Calculated properties

Calculations on the (111) surface of MoRhP [No. 62] with r2SCAN meta-GGA yield a work function of 4.53 eV.
With r2SCAN meta-GGA, we obtain for Y<sub>4</sub>HfPd<sub>15</sub> [No. 123] a unscreened plasma energy of free electrons of 3.97 eV, a least unscreened plasma energy over polarisations of 3.87 eV, a lowest plasmon of 9.53 eV, a sunlight absorbed by an opaque piece of 50 %, a daylight through a 10 nm film of 16 % and a width of hyperbolic range of 0.00 eV.
Calculations on the a-Al<sub>2</sub>O<sub>3</sub>/Pt interface with r2SCAN meta-GGA (remark: a learned potential made the glass) yield a work function of the parted electrode of 5.42 eV and a unrelaxed work of separation of 1.11 J/m².
With r2SCAN meta-GGA, we obtain for ScIrGe [Pnma] a magnetic moment of 0.00 μB per atom.
Calculations on Sr<sub>3</sub>Pd<sub>7</sub>B<sub>2</sub> [No. 166] with r2SCAN meta-GGA yield a states at the Fermi level of 0.21 per eV per atom.
Calculations on Ag<sub>3</sub>FeV<sub>2</sub>O<sub>8</sub> [No. 15] with r²SCAN+U yield an energy above hull of 0.0 meV/atom and a density of 5.63 g/cm³.
With r²SCAN+U, we obtain for Mn<sub>2</sub>Te<sub>3</sub>O<sub>8</sub> [No. 15] (at a temperature of 300 K) a frequency below which heat is carried (50%) of 38 cm-1 and a frequency below which heat is carried (90%) of 200 cm-1.
Calculations on Rb<sub>3</sub>SeO<sub>4</sub>H [No. 215] with SG4 yield a hole mass (harmonic mean over directions) of 0.990 m_e, a shear modulus (Hill average) of 11.85 GPa, a Young's modulus (Hill average) of 29.91 GPa, an elastic constant C11 of 34.69 GPa and an elastic constant C12 of 14.04 GPa.